Simulation summary

At the r2SCAN level, U<sub>2</sub>OsGa<sub>3</sub> (space group P6<sub>3</sub>/mmc) shows a net moment per formula unit of 5.80 μB.
At the HSE06 level, Na<sub>2</sub>TiO<sub>3</sub> (space group P-1) shows a net moment per formula unit of 0.00 μB.
At the PBE level, HfSn(PO<sub>4</sub>)<sub>2</sub> (space group C2) shows a net moment per formula unit of 0.00 μB.
At the PBEsol level, NiNbS2 (space group P63mc) shows a net moment per formula unit of 0.00 μB.
According to r2SCAN, CsCl<sub>2</sub> (space group P4<sub>2</sub>/nmc) has a net moment per formula unit of 0.00 μB.
At the HSE06 level, TlRuO4 (space group P21/c) shows a net moment per formula unit of 0.00 μB.
At the r²SCAN+rVV10 level, C<sub>40</sub>H<sub>24</sub>F<sub>4</sub>N<sub>2</sub>O<sub>8</sub>Ru<sub>2</sub> (space group P-1) shows a net moment per formula unit of 1.00 μB.
According to r²SCAN+D3(BJ), VSnS<sub>2</sub>Te<sub>2</sub> (space group P3m1) (remark: another spin order may be lower) has a net moment per formula unit of 1.34 μB.